crystal, space group, method, result
Cs4MgCdPb2, "C2/m, monoclinic", PET-MAD-S 1.6+D3(BJ) (machine-learned potential), shear modulus (Hill average) 4.73 GPa; Young's modulus (Hill average) 12.10 GPa; Poisson's ratio (Hill average) 0.279; longitudinal speed of sound in a polycrystal 1.815 km/s; transverse speed of sound in a polycrystal 1.004 km/s; elastic Debye temperature 91.71 K
Ti3Zn2Si, "P4/mmm, tetragonal", PET-OMat-S (machine-learned potential), shear modulus (Hill average) 45.19 GPa; Young's modulus (Hill average) 119.7 GPa; elastic constant C11 161.3 GPa; elastic constant C12 80.80 GPa; elastic constant C13 93.92 GPa; elastic constant C33 165.0 GPa